crystal  symmetry  method  remark  result
W₂Mo₃Si₃  Ibam  GGA-PBEsol  -  conventional cell volume 450.6 Å³; number of formula units Z 4
L10 CoPt  P4/mmm  r²SCAN  -  conventional cell volume (Z = 1) 26.72 Å³
YZr₄O₉  P1  HSE  -  conventional cell volume 169.3 Å³; number of atoms in the cell 14
tetragonal tungsten disilicide  -  SevenNet-l3i5 (machine-learned potential)  -  conventional cell volume (Z = 2) 82.17 Å³; volume per atom 13.70 Å³
NbAuAl  P-6m2  DFT-LDA  -  conventional cell volume 48.78 Å³; number of atoms in the cell 3; volume per atom 16.26 Å³
NiPdTe  P4/nmm  r2SCAN+rVV10  -  conventional cell volume 99.90 Å³; number of atoms in the cell 6
ordered Ga₀.₆Al₀.₄As₀.₂Sb₀.₈  Imm2  DFT-LDA  -  conventional cell volume 544.5 Å³; number of atoms in the cell 20; volume per atom 27.22 Å³
K₂ScNpSe₄  P2/m  r2SCAN+rVV10  -  conventional cell volume 224.2 Å³; number of formula units Z 1; volume per atom 28.03 Å³
CsCl-type ZrRu  -  r²SCAN  -  conventional cell volume (2 atoms) 34.62 Å³; volume per atom 17.31 Å³
Sr2MgWO6  I4/m  r²SCAN  -  conventional cell volume 246.8 Å³; number of formula units Z 2
NiAs-type CrSe  P63/mmc  GGA-PBE  not the ground state  conventional cell volume (Z = 2) 75.78 Å³; volume per atom 18.95 Å³
La2CoPd3Ge4  P4mm  r²SCAN  -  conventional cell volume 186.9 Å³; number of formula units Z 1; volume per atom 18.69 Å³
Ca₂Ga₃Zn  Cm  PET-OMAD-S (machine-learned potential)  -  conventional cell volume (Z = 2) 242.8 Å³
Ti₂SiPTe₂  P-4m2  optB88-vdW  -  conventional cell volume 126.1 Å³; number of atoms in the cell 6
NiZnAsBr  P3m1  r2SCAN+rVV10  -  conventional cell volume (8 atoms) 148.2 Å³
ordered Sr₀.₅Ca₀.₅AgP  P-3m1  GGA-PBEsol  -  conventional cell volume 128.0 Å³; number of atoms in the cell 6
GaBN₂  R3m  PET-OMAD-S (machine-learned potential)  -  conventional cell volume (hexagonal axes, 12 atoms) 102.8 Å³
RbK2AgO2  I4/mmm  r²SCAN  -  conventional cell volume (Z = 2) 276.8 Å³; volume per atom 23.06 Å³
Ru₂RhNiAl₄  Pmm2  r²SCAN  -  conventional cell volume (8 atoms) 103.2 Å³; volume per atom 12.90 Å³
U₃Ir₄Ge₄  Immm  r²SCAN  -  conventional cell volume (Z = 2) 401.3 Å³
Hg2MgSSe2  P-3m1  r²SCAN  -  conventional cell volume (6 atoms) 131.7 Å³
Ta2PtGa3  R-3m  PET-OMat-S (machine-learned potential)  -  conventional cell volume (hexagonal axes) 283.9 Å³; number of atoms in the cell 18
IrCo2NiSi4  Pmmm  r²SCAN  -  conventional cell volume 90.44 Å³; number of formula units Z 1; volume per atom 11.31 Å³
LiMg₃Pb₂  Ibam  r²SCAN  -  conventional cell volume (24 atoms) 568.1 Å³; volume per atom 23.67 Å³
wurtzite gallium phosphide  P6₃mc  GGA-PBE  -  conventional cell volume 83.45 Å³; number of atoms in the cell 4
Hf₃Zn₃O  Fd-3m  r2SCAN+rVV10  -  conventional cell volume (112 atoms) 1690 Å³; volume per atom 15.09 Å³
Ba5BiAsO2  Cm  GGA-PBEsol  -  conventional cell volume 570.9 Å³; number of formula units Z 2; volume per atom 31.72 Å³
TiAg₂Al₃  Pm  DFT-LDA  -  conventional cell volume 93.82 Å³; number of atoms in the cell 6
TlPaCl₅  C2/c  r2SCAN+rVV10  -  conventional cell volume 850.4 Å³; number of formula units Z 4
orthorhombic cobalt ditelluride  -  r2SCAN+rVV10  -  conventional cell volume (6 atoms) 132.1 Å³; volume per atom 22.01 Å³
Ni3Fe  I4/mmm  MACE-MPA-0 (machine-learned potential)  -  conventional cell volume (Z = 2) 89.40 Å³; volume per atom 11.18 Å³
Al₃P₂As  P3m1  PBEsol+D3(BJ)  -  conventional cell volume 124.8 Å³; number of formula units Z 1